Gd2IrO5 (C2/m) by r²SCAN → conventional cell volume 444.5 Å³, number of atoms in the cell 32
Tc-Al compound Tc2Al (I4/mmm) by r²SCAN → conventional cell volume 83.46 Å³, number of atoms in the cell 6
Cu2TeSe (P-6m2) by GGA-PBE → conventional cell volume 76.19 Å³, number of atoms in the cell 4
Zn-Ga compound ZnGa3 (Cmmm) by GGA-PBEsol → conventional cell volume 135.1 Å³, number of atoms in the cell 8
copper magnesium gallium selenide CuMgGaSe3 (Cm) by r2SCAN+rVV10 → conventional cell volume (Z = 2) 276.2 Å³
La3ScO6 (Ia-3) by r²SCAN → conventional cell volume 1330 Å³, number of atoms in the cell 80, volume per atom 16.63 Å³
Mg3SeTe2 (P-6m2) by GGA-PBEsol → conventional cell volume 145.9 Å³, number of atoms in the cell 6
Pt7Ni2 (P-31m) by HSE12s (remark: doubtful) → conventional cell volume 132.0 Å³, number of atoms in the cell 9
Ca11Zn(O2)6F12 (P1) by r²SCAN → conventional cell volume (36 atoms) 463.3 Å³
Cu2NiAsS4 (I-42m) by r²SCAN → conventional cell volume 287.5 Å³, number of formula units Z 2, volume per atom 17.97 Å³
HfSn2S4Se2 (Cm) by HSE06+D3(BJ) → conventional cell volume (Z = 2) 409.2 Å³
SrCu3Cr4O12 (Im-3) by PBE+U → conventional cell volume 408.8 Å³, number of atoms in the cell 40, volume per atom 10.22 Å³